DFT results

Y2Mg3Rh2 [C2/m] was studied in r2SCAN, where its unscreened free-electron (Drude) plasma energy equals 4.07 eV, its lowest bare plasma energy over all polarisations equals 3.14 eV, its lowest plasmon energy equals 11.48 eV, its plasmonic figure of merit −ε′/ε″ at 633 nm equals 0.28, its opaque-surface solar absorptance α_sol equals 38 % and its visible light transmission (VLT) through a 10 nm film equals 28 %.